- Te0.63In0.17Sb0.12Se0.08 glass: r²SCAN+rVV10 (remark: a learned potential made the glass) S_vib at T = 300 K 5.94 k_B per atom, E_ZPE 17.8 meV per atom
- C0.69H0.13Si0.11O0.07 glass (mass density 2.649 g cm⁻³): r²SCAN+rVV10 (remark: a learned potential made the glass) S_vib at T = 300 K 0.769 k_B per atom, E_ZPE 169 meV per atom
- amorphous Ta50Ti50 oxide: r²SCAN+rVV10 (remark: a learned potential made the glass) S_vib at T = 300 K 2.25 k_B per atom, E_ZPE 73.4 meV per atom
- amorphous Si65Al30Ca5 oxynitride with 52% N: r²SCAN+rVV10 (remark: a learned potential made the glass) S_vib at T = 300 K 1.46 k_B per atom, E_ZPE 102 meV per atom
- Si0.62Ba0.38Ox glass: r²SCAN+rVV10 (remark: a learned potential made the glass) S_vib at T = 300 K 2.39 k_B per atom, E_ZPE 84.9 meV per atom
- In0.85Ge0.15Ox glass: r²SCAN+rVV10 (remark: a learned potential made the glass) S_vib at T = 300 K 2.63 k_B per atom, E_ZPE 63.1 meV per atom
- Se0.48Ge0.25In0.16Sb0.11 glass: r²SCAN+rVV10 (remark: a learned potential made the glass) S_vib at T = 300 K 5.09 k_B per atom, E_ZPE 23.7 meV per atom
- cobalt-titanium glass (50 at.% Co and 50 at.% Ti): r2SCAN (remark: a learned potential made the glass) S_vib at T = 300 K 3.68 k_B per atom, E_ZPE 35.0 meV per atom